Simulation summary

Task: estimate the r²SCAN result for Mn3RhIr12 [P4/mmm].
Answer: magnitude of the Mn spin magnetic moment with spin-orbit coupling 3.40 μ_B

Task: estimate the r²SCAN with HSE06 band edges result for a N-on-O substitution in Al4 O7 Sr1 [C2/c] (at (0.19, 0.45, 0.1), Wyckoff 8f, defect E_form minimized over allowed chemical potentials).
Answer: defect formation energy at the valence band maximum (q = +1) 2.44 eV, defect formation energy at the valence band maximum (q = 0) 2.21 eV and defect formation energy at the valence band maximum (q = -1) 4.42 eV

Q: What does r²SCAN give for Mg2 Rh1 Zr1 [I4/mmm]?
A: The distance between the nearest zirconium and rhodium atoms is 2.74 Å, the distance between the nearest magnesium and rhodium atoms is 2.79 Å and the nearest-neighbour spacing d(Mg–Mg) is 3.06 Å.

Q: What does r²SCAN give for B2 Ru3 Tb1 [P6/mmm]?
A: The real permittivity ε′ at 633 nm is -3.8 and the imaginary part of the relative permittivity at 633 nm is 15.

Task: estimate the r²SCAN+rVV10 result for the (110) surface plane of Ir3 Li3 Pt2 Sn5 Ti5 [I-4m2].
Answer: E_surf 2.19 J/m2

Task: estimate the r²SCAN result for Ag8 Bi3 Ca1 [P3m1].
Answer: interband ε_2 at 3 eV 13 and interband ε_2 at 5 eV 4.8

Q: What does r²SCAN+rVV10 give for C14H12N4O3S [P21]?
A: The conduction-band effective mass along b is 9.0 m0.

Task: estimate the r²SCAN+U result for a neutral O vacancy in Ca5Co3Si4O16 [P-1].
Answer: total magnetic moment change ΔM upon vacancy formation 0.00 μ_B

Task: estimate the r²SCAN+rVV10 result for a neutral As vacancy defect in beta′-As2Te3 (2e site (0.39, 0.25, 0.21), under As-rich conditions).
Answer: formation energy before geometry optimization 1.34 eV

Task: estimate the MS-PBEl result for ordered OsSi0.75Ge0.25 [R3].
Answer: directional harmonic mean hole mass ⟨1/m_h*⟩⁻¹ 1.128 m0

Task: estimate the r²SCAN+U+rVV10 and HSE06 result for Br6 Cs2 W1 [Fm-3m].
Answer: highest polar LO phonon frequency 225 1/cm

Task: estimate the r²SCAN result for Ru1 Sn1 Ti1 V1 [F-43m].
Answer: interband ε_2 at 0.5 eV 0.00, interband ε_2 at 0.75 eV 0.01, interband ε_2 at 1 eV 0.75, interband ε_2 at 1.25 eV 2.0, interband ε_2 at 1.5 eV 7.7 and interband ε_2 at 2 eV 23

Task: estimate the rSCAN result for Rb2TiBr6 [Fm-3m].
Answer: calculated E_gap 1.86 eV

Q: What does r²SCAN give for Sr4MgFe2O6S2 [P-4m2] (at 300 K)?
A: The median group velocity of heat-carrying phonons along the direction of highest thermal conductivity is 2.2 km s⁻¹ and the median τ_ph (heat carriers, highest-κ direction) is 6.8 ps.

Q: What does r²SCAN give for MnZnGe [P4/nmm]?
A: The D_calc is 6.87 g/cm³, the E_coh is 2.93 eV atom⁻¹ and the total DOS at the Fermi energy is 0.481 per eV per atom.

Task: estimate the HSE06+BSE result for ordered AgTa0.5Nb2.5O8 [P1].
Answer: electron–hole binding energy of the lowest direct excitonic state 0.461 eV, spectral position of the lowest-energy bright exciton 2.764 eV and index of refraction at 589 nm (excitons included) 2.506

Task: estimate the r²SCAN+U result for Al1 F6 Fr1 Mn1 [Imma].
Answer: electron effective mass 0.46 m0

Task: estimate the r²SCAN result for Mo4 Sc3 [I4/mmm].
Answer: mean imaginary part of the interband dielectric function from 800 to 2500 nm 34

Task: estimate the GGA-PBEsol result for Cd1 Pt6 Rh3 Zn2 [C2/m].
Answer: speed of sound (longitudinal, polycrystalline) 4.743 km s⁻¹, polycrystalline transverse sound velocity 2.415 km s⁻¹ and θ_D^el 330.2 K

Q: What does r²SCAN give for Ca2MnN3 [C2/c] (at 300 K)?
A: The lattice thermal conductivity κ_L in the a direction is 2.1 W m⁻¹ K⁻¹, the lattice contribution to the b-axis thermal conductivity is 2.4 W m⁻¹ K⁻¹ and the κ_L along c is 2.4 W m⁻¹ K⁻¹.

Task: estimate the r²SCAN shifted to the HSE06 gap result for RbHgIrF6 [P312].
Answer: long-wavelength refractive index 1.73, high-frequency relative permittivity 3.01, refractive index at a wavelength of 589 nm 2.00, birefringence in the long-wavelength limit 0.296, birefringence at a wavelength of 589 nm 0.636 and E_onset (direct absorption, α = 1/μm) 2.30 eV

Q: What does DD-RSH-CAM give for Ag1 O6 P3 [P2/m]?
A: The calculated E_gap is 3.19 eV.

Task: estimate the r²SCAN+U result for La1 Mn1 O6 Sr1 Ta1 [Pc].
Answer: antiferromagnetic ordering temperature 6.9 K, mean-field transition temperature T_MF 12 K and Curie–Weiss temperature -27 K

Task: estimate the r²SCAN+rVV10 result for the (21-30) surface of Sr4OCl6 [P63mc] (ending in Cl over Cl (out of SrOCl), Cl, half a plane of Sr, Sr, 2 Cl, half a plane of Sr, SrO (out of SrOCl) and Cl, from the bulk band edges).
Answer: surface electron affinity 1.32 eV